Computed values

We ran DFT (r2SCAN) on hexagonal WC in P-6m2 and found that its conventional cell volume (2 atoms) is 20.84 Å³.
We ran HSE06+D3 on half-Heusler PtSnTi and found that its unit cell volume (12 atoms) is 225.1 Å³ and its volume per atom is 18.76 Å³.
We ran DFT (r2SCAN) on löllingite (As2Fe) and found that its unit-cell volume is 90.00 Å³ and its number of formula units Z is 2.
We ran PBE+D3(BJ) on monoclinic InS3Sb in C2/m and found that its unit cell volume (Z = 4) is 503.2 Å³.
We ran MACE-MPA-0 (machine-learned potential) on tetragonal CHfN2Nb2 in I4mm and found that its unit cell volume is 136.4 Å³ and its number of formula units Z is 2.
We ran DFT-PBEsol on Ta3NbC4 in Pm-3m and found that its conventional cell volume is 87.79 Å³, its number of formula units Z is 1 and its volume per atom is 10.97 Å³.
When monoclinic NbTi5 in P2/m is calculated with DFT (r2SCAN), the unit cell volume (Z = 1) is 104.7 Å³.
When rhombohedral K4O12Pu3Sr in R-3 is calculated with r2SCAN+U, the conventional cell volume (hexagonal axes) is 957.0 Å³ and the number of atoms in the cell is 60.